Simulation summary

Formula  Symmetry  Method  Result
manganese ruthenium gallium antimonide (Mn₃RuGaSb₅)  P3m1  r2SCAN+rVV10  conventional cell volume (20 atoms) 439.2 Å³
Sn₂S₂TeSe  P3m1  PBE+D3(BJ)  conventional cell volume 302.7 Å³; number of atoms in the cell 12
intermetallic Ta₅FeRu₆  Immm  r2SCAN  conventional cell volume (24 atoms) 368.9 Å³
lanthanum zinc chromium oxide (La₂ZnCrO₆)  R-3  r2SCAN  conventional cell volume (hexagonal axes, 30 atoms) 356.7 Å³
C₈H₁₀N₄O₄S  P-1  r2SCAN+rVV10  conventional cell volume (54 atoms) 506.0 Å³
MgGeN₂  R3m  AM05  conventional cell volume (hexagonal axes) 147.2 Å³; number of atoms in the cell 12
Hg₆SSe₂Te₃  P3m1  Stillinger-Weber (force field)  conventional cell volume (Z = 1) 362.6 Å³
Sc6Bi3TeSe2  C2/m  r2SCAN  conventional cell volume (24 atoms) 587.7 Å³
Ga6Al4As3NP6  C2  PET-OMAD-S (machine-learned potential)  conventional cell volume (Z = 2) 789.0 Å³
SnCdSeTe  P4mm  optB88-vdW  conventional cell volume (Z = 1) 119.2 Å³; volume per atom 29.79 Å³
Cd₄Hg₂S₃TeSe₂  Cm  r2SCAN  conventional cell volume (Z = 2) 677.9 Å³
potassium iridium bromide (K₂IrBr₅)  P4/mmm  PBEsol  conventional cell volume (Z = 1) 257.7 Å³